Simulation summary

compound & symmetry & method & result \\
\hline
Al4Pu4O11 & Pm & r2SCAN+U & cell volume per atom 11.1 Å3/atom \\
TiMn$_2$Ga$_3$ & No. 65 & DFT (r2SCAN) & theoretical energy band gap 0.00 eV \\
Ca3Ag2AsP3 & Cm & DFT (r2SCAN) & average distance from the Ag site to its 4 nearest neighbors 2.578 Å \\
Rb(O$_2$)$_4$F$_6$ & No. 2 & r2SCAN+rVV10 & highest spin moment in any atom-centred sphere 0.47 Bohr magnetons \\